NiBi$_2$ in C2/m / r²SCAN / N(E$_F$) with SOC: 0.48 per eV per atom
La$_2$PdPtZn in P2$_1$/m / r²SCAN / spectral width of the indefinite-permittivity range: 0.00 eV / mean ε2 over 800–2500 nm (interband only, no Drude term): 40
RbNaZn$_2$P$_2$ in P4mm / HSE06 / calculated E$_g$: 1.24 eV
Sr$_2$AlTaO$_6$ in I4/m / SCAN0 / mean atomic volume: 11.6 A^3/atom
Li$_{32}$MnTa$_{31}$O$_{64}$ in P-6m2 / r²SCAN / formation energy from the elements: -2.57 eV/atom
LiHoO$_2$ in P2$_1$/c, at a temperature of 600 K / r²SCAN / cubic anharmonic force as a percentage of the harmonic force at classical thermal displacements: 23 / percent of heat-carrying phonon scattering due to four-phonon processes: 9 / wave-like tunneling share of κ$_L$ in percent: 18
YPu$_3$Te$_4$ in Cmmm / r2SCAN+rVV10 / ρλ product along the least favorable axis: 33.0 ×10⁻¹⁶ Ω m² / spin polarisation of the current: -17 %
Pd$_4$CuSb$_2$ in P4/mmm / r²SCAN / nearest-neighbour Pd–Cu distance: 2.70 Å / nearest-neighbour Pd–Sb distance: 2.70 Å
SrCaIr$_2$Si$_2$ in P4mm / r²SCAN / V$_{zz}$(Sr): -4.76 ×10²¹ V/m² / η$_Q$(Sr): 0.00 / magnitude of e²qQ/h at the Sr site: 35.1 MHz / position of the highest-frequency peak in the strontium NQR spectrum: 5.85 MHz / V$_{zz}$(Ca): -1.07 ×10²¹ V/m² / η$_Q$(Ca): 0.00
Y2CSe in R3m / r²SCAN / one-dimensional rms displacement of Y atoms at 298 K: 0.069 Å / one-dimensional rms displacement of C atoms at 298 K: 0.082 Å / one-dimensional rms displacement of Se atoms at 298 K: 0.076 Å
PbZrO$_3$ in Amm2, (010) surface plane, O-terminated, with PbZrO beneath, from the bulk band edges / r²SCAN / E$_{vac}$ − E$_{CBM}$: 1.23 eV
RbTlCdSe2 in C2/m / HSE06 / calculated E$_g$: 1.95 eV
LuOF in R-3m / HSE06+BSE (remark: doubtful) / binding energy E$_b$ of the lowest-energy direct exciton: 0.888 eV / index of refraction at 589 nm (excitons included): 1.892
ScIr$_2$O$_6$ in P-31m / r²SCAN / unsigned on-site spin magnetic moment (Ir, w/ SOC): 0.48 Bohr magnetons / unsigned on-site spin magnetic moment (O, w/ SOC): 0.11 Bohr magnetons
LaAgPF in P4/nmm / r²SCAN / V$_{zz}$(La): 6.86 ×10²¹ V/m² / η$_Q$(La): 0.00 / magnitude of e²qQ/h at the La site: 34.2 MHz / position of the highest-frequency peak in the lanthanum NQR spectrum: 7.32 MHz / V$_{zz}$(Ag): -0.75 ×10²¹ V/m² / η$_Q$(Ag): 0.00
NbAs(001)/Hf$_5$Te$_4$(110) / r2SCAN+rVV10 / shortest interatomic distance across the interface: 2.67 Å
CePu$_3$P$_4$ in Cmmm / r²SCAN / unsigned on-site spin magnetic moment (Ce, w/ SOC): 0.76 Bohr magnetons / unsigned on-site spin magnetic moment (Pu, w/ SOC): 4.46 Bohr magnetons / unsigned on-site spin magnetic moment (P, w/ SOC): 0.12 Bohr magnetons / net spin magnetisation including spin-orbit coupling: 15.25 μB per formula unit
NaPbRhF$_6$ in P4$_2$nm / r²SCAN / energy above the hull (EAH): 42 meV per atom / crystal binding energy relative to isolated atoms: 3.95 eV/atom / mass per unit volume: 5.30 g cm⁻³ / DFT+SOC formation energy: -2.286 eV/atom
Ba$_5$Ga$_6$ in P6$_3$/mcm / HSE06 / calculated E$_g$: 0.00 eV
Al$_4$CO$_4$ in Cmc2$_1$, vacant carbon site (Vac$_\text{C}$) / r2SCAN with HSE06 band edges (remark: further charges may be stable) / emission FWHM at room temperature for electron capture in charge state +2: 0.69 eV
Ti4MoIr5 in P4/mmm / r²SCAN / ε$_2$^inter(3 eV): 29 / ε$_2$^inter(5 eV): 14
YRhNiB$_2$C in I-4m2 / HSE06 (remark: doubtful: it includes the strain energy of another functional's geometry) / formation energy from the elements: -0.69 eV/atom
SrAg2Ga6 in Immm / r²SCAN / real part ε$_1$ of the complex permittivity for 633 nm light: -2.0 / imaginary part of the relative permittivity at 633 nm: 32
RbZnAuS$_2$ in Cmme / r2SCAN+rVV10 shifted to the HSE06 gap / calculated blueshift of the absorption onset from the bandgap: 0.26 eV / direct absorption onset at α = 10 μm⁻¹: 3.08 eV / linear absorption coefficient (direct transitions, 589 nm): 0.00 per μm / ideal solar cell efficiency for a 0.5 μm thick absorber with direct absorption only: 6.9 %
PtIn$_8$O$_8$ in Fm-3m, electrons as charge carriers / r2SCAN + spin-orbit coupling / peak thermoelectric power factor per relaxation time at room temperature: 1.4 ×10¹⁰ W/(m K² s) / peak thermoelectric power factor per relaxation time at 600 K: 3.9 ×10¹⁰ W/(m K² s) / peak thermoelectric power factor per relaxation time at 900 K: 7.0 ×10¹⁰ W/(m K² s)
LaAs2P3 in P21/m, C on P's site, site 4f at 0.38 0.59 0.02, in the growth that favours it most / r2SCAN with HSE06 band edges / ΔH$_f$ (E$_F$ = E$_{VBM}$ + E$_g$/2): 1.84 eV
ordered Sn$_{0.25}$Ge$_{0.625}$Si$_{0.125}$ in P3m1, uniaxial strain ε = +3% along [0001] / PET-OMat-S (machine-learned potential) / mean atomic volume: 27.1 A^3/atom
Zr6MnTe2 in P-62m / r²SCAN / formation energy from the elements: -0.55 eV/atom
CoTe$_2$ in C2/m / SevenNet-0 (machine-learned potential) / formation energy from the elements: -0.24 eV/atom [measured: CoTe2 (Pnnm): formation enthalpy -19.5 kcal/mol (measured at 603-723 K, corrected to 298 K with estimated heat capacity change, emf cell)]
Co$_2$MnGe in Fm-3m / r²SCAN / K$_0$: 213 GPa
TlPbYBr6 in P-31c / r2SCAN+rVV10 / mean atomic volume: 36.9 A^3/atom
Rh$_3$Pd$_2$Pt$_3$ in C2/m / r²SCAN / Pd local moment: 0.34 Bohr magnetons